First-principles data

Mg2CrO4 in C2/c was studied in r2SCAN+U, where its shear modulus equals 77.0 GPa, its Young's modulus equals 200 GPa, its Poisson ratio equals 0.30, its density equals 3.77 g/cm³, its hydrostatic bulk modulus equals 164 GPa and its universal anisotropy index equals 0.78. Within r2SCAN+U shifted to the HSE06 gap, Cr2FeO8Rb in Pnma is found to have a refractive index at 589 nm (along a) of 2.24, a refractive index at 589 nm (along b) of 2.28 and a refractive index at 589 nm (along c) of 2.26. Within r2SCAN+rVV10, BiI6KNa2 in C2 is found to have an electrons per atom (filled shells, K 3p) of 6.0, a band centre from the valence band top (filled shells, K 3p) of -12.43 eV, an electrons per atom (filled shells, Bi 6s) of 2.0, a band centre from the valence band top (filled shells, Bi 6s) of -9.87 eV, an electrons per atom (filled shells, Bi 6p) of 2.3 and an electrons per atom (filled shells, I 5p) of 5.5. Within HSE06, the point defect Va_Bi in AsBiIr2Ti2 in Pm (Wyck. 1a, frac. coords. 0.49 0 0.01) is found to have a transition level above valence band (-2/-3) of 0.87 eV and a transition level below conduction band (-2/-3) of 0.37 eV.